Simulation summary

Compound  Space group  Method  Remark  Result
Ca₃YHf₂As₆  C2/m  r²SCAN  -  volume of the conventional unit cell (24 atoms) 569.2 Å³
ZrSnH₂  Pmm2  PET-OMat-S (machine-learned potential)  doubtful: it relaxed to a cell whose proportions differ from the given one's by over 8%  volume of the conventional unit cell 179.1 Å³; number of atoms in the cell 12
Sc₃VO₄Br₄  Fmm2  rVV10  -  volume of the conventional unit cell (Z = 4) 957.7 Å³
BaSrGa₂  P4/mmm  PET-MAD-S 1.6 (machine-learned potential)  -  volume of the conventional unit cell 125.6 Å³; number of formula units Z 1